Computed values

1. monoclinic Ca3PdSb3 (space group C2/m): r2SCAN+rVV10 mean atoms-in-molecules (AIM) charge on Ca 1.38 e, mean atoms-in-molecules (AIM) charge on Pd -0.78 e, mean atoms-in-molecules (AIM) charge on Sb -1.12 e
2. cubic Ca6Mg2Rh (space group Fm-3m): r²SCAN mean atoms-in-molecules (AIM) charge on Mg -1.58 e, mean atoms-in-molecules (AIM) charge on Rh -2.72 e
3. monoclinic C13H10NO2P (space group C2): r2SCAN+rVV10 mean atoms-in-molecules (AIM) charge on C -0.02 e, mean atoms-in-molecules (AIM) charge on H 0.13 e, mean atoms-in-molecules (AIM) charge on P 3.38 e, mean atoms-in-molecules (AIM) charge on O -1.37 e, mean atoms-in-molecules (AIM) charge on N -1.65 e
4. beta-tin tungstate: r²SCAN mean atoms-in-molecules (AIM) charge on Sn 1.57 e, mean atoms-in-molecules (AIM) charge on W 2.95 e, mean atoms-in-molecules (AIM) charge on O -1.13 e
5. monoclinic Fe2Ni (space group C2/m): r²SCAN mean atoms-in-molecules (AIM) charge on Fe 0.17 e, mean atoms-in-molecules (AIM) charge on Ni -0.35 e
6. hexagonal Mo2Pd6Ag (space group P-6m2): r²SCAN mean atoms-in-molecules (AIM) charge on Mo 0.61 e, mean atoms-in-molecules (AIM) charge on Pd -0.22 e, mean atoms-in-molecules (AIM) charge on Ag 0.12 e
7. triclinic C20H8F12N2O8Ru2 (space group P-1): r2SCAN+rVV10 mean atoms-in-molecules (AIM) charge on N -1.27 e, mean atoms-in-molecules (AIM) charge on H 0.09 e, mean atoms-in-molecules (AIM) charge on Ru 1.22 e, mean atoms-in-molecules (AIM) charge on C 0.84 e, mean atoms-in-molecules (AIM) charge on O -1.17 e, mean atoms-in-molecules (AIM) charge on F -0.67 e
8. Sc3Ru2Ir (space group P-3m1): r²SCAN mean atoms-in-molecules (AIM) charge on Sc 1.53 e, mean atoms-in-molecules (AIM) charge on Ru -1.35 e, mean atoms-in-molecules (AIM) charge on Ir -1.90 e